lanthanum nickel oxide La$_2$Ni$_2$O$_5$ (space group C2/c, monoclinic) by r²SCAN+U → mean vibrational wavenumber of the La sublattice 127 1/cm, mean vibrational wavenumber of the Ni sublattice 254 1/cm, mean vibrational wavenumber of the O sublattice 390 1/cm
cadmium mercury zinc sulfide Cd$_2$HgZnS$_4$ (space group P3m1, trigonal) by DFT-PBEsol (remark: doubtful) → mean clamped-ion dielectric constant 7.407, average κ$_L$ at room temperature 2.708 W/(m K), in-plane (⊥ c) lattice thermal conductivity at room temperature 3.222 W/(m K), lattice thermal conductivity parallel to c (300 K) 1.679 W/(m K), average lattice thermal conductivity of the isotopically pure crystal at room temperature 2.763 W/(m K), directionally averaged long-wavelength refractive index 2.722
Nb3Te4 (space group P63/m), dilute Al solute by r²SCAN+rVV10 (remark: it replaces Nb; with a chemical potential of -0.65 eV for the replaced atom) → E$_{sol}$ relative to the pure solute element 0.85 eV
Ca₂LaRuO₆ (space group P-1), at 300 K by DFT (r2SCAN) → third-order anharmonic force in classically sampled thermal configurations as a percent of the harmonic force 16, percent 4-phonon contribution to τ⁻¹ of heat-carrying phonons 12, wave-like tunneling share of κ$_L$ in percent 18
monoclinic Na₂O₆OsV (100) (space group #12) by DFT (r2SCAN) → surface energy σ 0.90 J/m2
CsK2Ho(PO4)2 (space group P-3m1) by DFT (r2SCAN) → frequency ω of the strongest infrared-active mode 972 1/cm, intensity of the strongest infrared line 5121 km/mol, sum of IR intensities 9369 km/mol, highest polar longitudinal optical phonon frequency 1170 1/cm
intermetallic Ni$_7$Pt$_4$ (space group P$\bar{1}$, triclinic), (01$\bar{3}$) facet by DFT (r2SCAN) (remark: on (01−3), O next to Ni, H to Pt) → activation barrier E$_a$ for H$_2$O(ads) dissociation calculated with the r2SCAN functional 0.70 eV, r2SCAN activation energy for H$_2$O dissociation from the gas phase 0.07 eV, dissociative chemisorption energy of H$_2$O with fragments on neighbouring sites at the r²SCAN level -0.76 eV, H$_2$O dissociation TS energy (r2SCAN) 0.071 eV
calcium oxide CaO, ε_[110] = +1.5%, uniaxial by rigid-ion Morse (force field) → lowest optical phonon frequency at Γ (imaginary shown as negative) 374.7 1/cm
iridium oxide IrO$_3$ (space group P6$_3$22, hexagonal) by DFT (r2SCAN) → minimum Ir–O interatomic distance 1.90 Å
calcium zirconium fluoride CaZr$_2$F$_{11}$ (space group Ibam, orthorhombic) by DFT (r2SCAN) → formation enthalpy -3.72 eV per atom
magnesium tantalum nickel antimonide Mg$_2$TaNi$_3$Sb$_3$ (space group Cc, monoclinic) by r²SCAN shifted to the HSE06 gap → long-wavelength refractive index 4.41, ion-clamped dielectric constant 19.4, index of refraction at 589 nm 4.23, static electronic birefringence 0.033, optical birefringence at 589 nm 0.431, optical absorption edge at 1 μm⁻¹ (direct transitions only) 1.15 eV
Bi1 Cl3 O3 Sr3 (space group Pnma, orthorhombic) by DFT (r2SCAN) → second-order elastic constant C$_{44}$ 12.0 GPa, second-order elastic constant C$_{55}$ 12.6 GPa, second-order elastic constant C$_{66}$ 14.3 GPa
Y4PdPt5 (space group C2/m) by DFT (r2SCAN) → reflectance at 450 nm 50 %, reflectance at 550 nm 51 %, reflectance at 633 nm 49 %, reflectance at 650 nm 49 %
intermetallic CaMgPt (space group Pnma, orthorhombic) by DFT (r2SCAN) → mean atoms-in-molecules (AIM) basin volume for Ca 14.2 Å³, mean atoms-in-molecules (AIM) basin volume for Mg 7.5 Å³, mean atoms-in-molecules (AIM) basin volume for Pt 43.1 Å³
C$_2$H$_{15}$MgNO$_{11}$S (space group P$\bar{1}$, triclinic) by r²SCAN+rVV10 → conduction-band effective mass 9.10 m0
intermetallic Nb$_2$VMo (space group F$\bar{4}$3m, cubic) by DFT-PBEsol → lowest optical phonon frequency at Γ (imaginary shown as negative) 199.6 1/cm
strontium vanadium tungsten oxide Sr$_2$VWO$_6$ (space group C2/m, monoclinic) by r²SCAN+U → energy above hull (E$_{hull}$) 0.0 meV atom⁻¹, density ρ 6.82 g/cm³
scandium telluride ScTe (space group P6$_3$/mmc, hexagonal), (20$\bar{2}$1) facet by DFT (r2SCAN) → surface energy σ 0.63 J/m2
magnesium mercury selenide Mg$_3$HgSe$_4$ (space group P$\bar{4}$3m, cubic), Mg-on-Hg antisite defect, defect formation energy minimized over growth conditions by r²SCAN+rVV10 with HSE06 band edges → defect formation energy at mid-gap -0.06 eV
Ba1 K4 O26 Si4 Ta6 (space group Amm2, orthorhombic), Ta-site Sb by the study of a defect (r²SCAN, against HSE06's band edges, with one trapped carrier's self-interaction removed) → formation energy of the defect with the Fermi level at mid-gap, under growth conditions that favour it 0.02 eV
scandium iridium oxide Sc$_3$IrO (space group Cmcm, orthorhombic), (010) facet by DFT (r2SCAN) → vacuum work function 3.42 eV
intermetallic Ti$_3$Co$_2$Al (space group P4/mmm, tetragonal) by DFT (r2SCAN) → formation enthalpy -0.39 eV per atom
Pb2WO5 (space group C2/c) by DFT (r2SCAN) → mean clamped-ion dielectric constant 6.963, directionally averaged long-wavelength refractive index 2.639
P2 Se6 Tb1 Tl1 (space group P2$_1$, monoclinic), T/K = 300 by r²SCAN+rVV10 → frequency below which phonons contribute 50% of κ$_L$ 19 1/cm, frequency below which phonons contribute 90% of κ$_L$ 55 1/cm
GaAs/Al$_{0.0625}$Ga$_{0.9375}$As$_{0.75}$Sb$_{0.25}$ heterojunction grown on GaAs(110) by HSE06 with spin–orbit coupling → conduction band lineup (second layer measured from the first layer) 0.117 eV, valence band lineup (first layer measured from the second layer) -0.376 eV, calculated band gap of the first layer 1.304 eV, calculated band gap of the second layer 1.046 eV
K3 Se3 Si1 (space group C2/m, monoclinic) by r²SCAN+rVV10 → shear modulus of elasticity 13.7 GPa, elastic modulus (E) 34.1 GPa, Poisson's ratio ν 0.25, density ρ 3.02 g/cm³, bulk modulus 22.2 GPa, A$_U$ 0.50
Cu2 Mg1 Se4 Si1 (space group I$\bar{4}$2m, tetragonal), T/K = 300 by DFT (r2SCAN) → frequency below which phonons contribute 50% of κ$_L$ in 100 nm grains 46 1/cm, frequency below which phonons contribute 90% of κ$_L$ in 100 nm grains 119 1/cm
RhIr7 (space group Fm-3m) by DFT (r2SCAN) → Rh-4d N(E$_F$) per eV per Rh atom 0.94, Ir-5d N(E$_F$) per eV per Ir atom 0.87
lutetium copper oxide Lu$_2$Cu$_2$O$_5$ (space group Pna2$_1$, orthorhombic) by DFT (r2SCAN) → second-order elastic constant C$_{11}$ 240 GPa, second-order elastic constant C$_{12}$ 79.2 GPa, second-order elastic constant C$_{13}$ 116 GPa, second-order elastic constant C$_{22}$ 212 GPa, second-order elastic constant C$_{23}$ 89.6 GPa, second-order elastic constant C$_{33}$ 246 GPa
tantalum nitride Ta$_4$N$_5$ (space group I4/m, tetragonal) by DFT-PBEsol → shear modulus of elasticity 186 GPa, elastic modulus (E) 466 GPa
B2 Ba1 Mg1 S6 Sr1 (space group Cm, monoclinic), under biaxial strain of +1% in the (100) plane by DFT-PBEsol → lowest optical phonon frequency at Γ (imaginary shown as negative) -56.37 1/cm, mean clamped-ion dielectric constant 5.326, directionally averaged long-wavelength refractive index 2.308
calcium nitride Ca$_3$N$_4$ (space group P$\bar{1}$, triclinic) by DFT (r2SCAN) → density ρ 2.72 g/cm³, signed distance to the hull of all other phases (positive above) -1 meV atom⁻¹, E$_{coh}$ 4.40 eV per atom